Computed values

La5Co2Al3 (Cmcm) by r2SCAN (remark: elastically unstable) → elastic stiffness constant C44 27.2 GPa, elastic stiffness constant C55 19.5 GPa, elastic stiffness constant C66 -18.8 GPa
ThMg2CrC2N2 (P63/mmc), double counting: fixed, bands: r2scan, kelvin: 600 by r²SCAN+DMFT at 600 K with a fixed double counting → magnetic-ion PDOS normalized to the total DOS at the poorer DMFT gap edge (0 when the gap is absent or determined by a wide band) 0.00 %
Mg6Ir7Al16 (Fm-3m) by r2SCAN → Ir 5d orbital occupancy per atom 8.3, occupied Ir 5d band center relative to the Fermi level -3.48 eV, Al 3p orbital occupancy per atom 2.4, occupied Al 3p band center relative to the Fermi level -4.28 eV
Sr3Si2As4 (C2/c), vacancy on the Sr sublattice, site 4e at 0 0.06 0.25, in the growth that favours it most by r²SCAN+rVV10 with HSE06 band edges (remark: further charges may be stable) → defect formation energy with EF halfway between the VBM and CBM 1.95 eV
amorphous 55SiO2–34GeO2–11CaO (mol%) by r²SCAN+rVV10 (remark: a learned potential made the glass) → vibrational specific heat (harmonic, T = 100 K) 0.247 J/(g K), vibrational specific heat (harmonic, T = 150 K) 0.373 J/(g K), vibrational specific heat (harmonic, T = 200 K) 0.473 J/(g K), vibrational specific heat (harmonic, T = 250 K) 0.555 J/(g K), vibrational specific heat (harmonic, T = 300 K) 0.622 J/(g K), vibrational specific heat (harmonic, T = 400 K) 0.721 J/(g K)
TaNb2Ge (I-4) by r2SCAN → ρλ along the worst axis 58.4 ×10⁻¹⁶ Ω m²
MgAu2F8 (P21/c), (001) surface, ending in F over F and Au, from the bulk band edges by r2SCAN → surface ionisation energy 9.96 eV
MnRuZn2 (I4/mmm) by r2SCAN → net spin moment 1.14 μB/atom
ScMg4Ga5 (P4/mmm) by r2SCAN → Drude plasma frequency 6.86 eV, rms band velocity at the Fermi level 9.39 ×10⁵ m/s, ρλ 10.5 ×10⁻¹⁶ Ω m², smallest principal plasma frequency 5.89 eV, maximum Drude plasma frequency 7.30 eV, ρλ along the most favorable axis 9.68 ×10⁻¹⁶ Ω m²
KNbF6 (P42/mcm) by r2SCAN → average Bader volume of K 20.5 Å3, average Bader volume of Nb 8.5 Å3, average Bader volume of F 16.9 Å3
α-Li7VN4, negative charge carriers (e⁻) by r²SCAN + SOC → maximum power factor divided by relaxation time at 300 K 6.2 ×10¹⁰ W/(m K² s), maximum power factor divided by relaxation time at 600 K 16 ×10¹⁰ W/(m K² s), maximum power factor divided by relaxation time at 900 K 25 ×10¹⁰ W/(m K² s)
Mg5Al2Sb6 (Pbam) by r²SCAN+rVV10 → elastic stiffness constant C44 1.4 GPa, elastic stiffness constant C55 11.3 GPa, elastic stiffness constant C66 24.6 GPa
C16H32Cl2Ga2N2O2 (P-1) by r²SCAN+rVV10 → E_above_hull 143 meV/atom, cohesive energy (E_coh) 4.25 eV per atom, mass per unit volume 1.55 g/cm^3
CuTiS2 (P3m1) by r2SCAN → calculated band gap 0.00 eV
RaMn2Sb2 (I4/mmm) by r²SCAN+rVV10 → Mn 3d orbital occupancy per atom 5.5, occupied Mn 3d band centre relative to the VBM -3.27 eV, Sb 5s orbital occupancy per atom 1.8, occupied Sb 5s band centre relative to the VBM -9.26 eV, Sb 5p orbital occupancy per atom 4.6, occupied Sb 5p band centre relative to the VBM -2.37 eV
Ce2AuP2O (P-1) by Boltzmann equation in r²SCAN → off-diagonal fraction κOD/κL at 300 K (BTE, r2SCAN) 3.84 %, r2SCAN BTE mode-averaged phonon linewidth normalized by frequency at 300 K 1.99 %